Computed values

Cu2TaGe [P4/mmm]
functional: r2SCAN meta-GGA
Ge 4p electron count per atom (filled states): 3.1
barycentre of the filled part of the Ge 4p band referenced to the Fermi energy: -4.36 eV

K3TlCo2F9 [P-3m1]
functional: HSE06 hybrid DFT
calculated VBM–CBM gap: 0.98 eV

amorphous Al21.3Hf16.1O59.5N3.1
functional: r2SCAN+rVV10
remark: a learned potential made the glass
mass density (ρ): 6.46 g/cm^3

tetragonal CsNaSb(100) surface [I4/mmm], 10.9 Å film
functional: r2SCAN meta-GGA
near-Fermi-level density of states (DOS, window half-width ≈ 0.2 eV): 0.688 states/eV per atom

triclinic TlC3H2Se [P-1]
functional: r2SCAN meta-GGA
energy separation between the two highest valence bands: 0.03 eV

cubic MgTaCo4 [F-43m]
functional: r2SCAN + SOC
Mg orbital moment for magnetization along the a axis: -0.003 Bohr magnetons
Ta orbital moment for magnetization along the a axis: -0.014 Bohr magnetons
Co orbital moment for magnetization along the a axis: 0.082 Bohr magnetons

rhombohedral BaPdPt2In4 [R-3m]
functional: r2SCAN meta-GGA
mean Bader basin volume V_Bader of Ba: 30.5 Å³
mean Bader basin volume V_Bader of Pd: 17.7 Å³
mean Bader basin volume V_Bader of Pt: 26.3 Å³
mean Bader basin volume V_Bader of In: 21.6 Å³

trigonal ordered Ge0.5Si0.5O2 [P3_121], vacancy on the oxygen sublattice, site 6c at 0.11 0.7 0.28
functional: HSE06 hybrid DFT
remark: further charges may be stable
(+2/0) transition level above the valence band: 2.56 eV
(+2/0) transition level below the conduction band: 3.95 eV